We ran HSE06 on Cr2TiTe2Se2 (Cm) (remark: another spin order may be lower) and found that its magnetic moment is 8.00 μB per formula unit.

When V2Mn4AlAs (No. 123) is calculated with r2SCAN, the magnetic moment is 9.62 μB per formula unit.

When CsGdMo2O8 (P2/c) is calculated with r2SCAN, the magnetic moment is 0.00 μB per formula unit.

We ran r2SCAN on Mn5Si3-type Cr5Si3 and found that its magnetic moment is 2.71 μB per formula unit.

When W3TeSe4S (Cm) is calculated with r2SCAN+rVV10, the magnetic moment is 0.00 μB per formula unit.

When SnGe2O6 (No. 162) is calculated with HSE06, the magnetic moment is 0.00 μB per formula unit.

When CoRh3Ga4 (No. 123) is calculated with r2SCAN, the magnetic moment is 1.0 μB per formula unit.

We ran PBEsol on SrCuBr4 (No. 140) and found that its magnetic moment is 0.47 μB per formula unit.

When nickel tellurite (No. 62) is calculated with r2SCAN, the magnetic moment is 0.00 μB per formula unit.

We ran r2SCAN on Ho3OsO7 (C2221) (remark: 4f moments left out) and found that its magnetic moment is 0.00 μB per formula unit.

We ran r2SCAN+rVV10 on Ba5P2 (No. 15) and found that its magnetic moment is 1.96 μB per formula unit.

We ran PBEsol on Cu2MnSn (No. 63) (remark: another spin order may be lower) and found that its magnetic moment is 3.24 μB per formula unit.

We ran PBE on TiOSe (No. 59) and found that its magnetic moment is 0.00 μB per formula unit.

When Na2PtH4 (No. 139) is calculated with r2SCAN, the magnetic moment is 0.00 μB per formula unit.

We ran r2SCAN+rVV10 on K5CuAs2 (No. 194) and found that its magnetic moment is 0.00 μB per formula unit.

When CsCl-type VFe is calculated with r2SCAN (remark: doubtful), the magnetic moment is 0.84 μB per formula unit.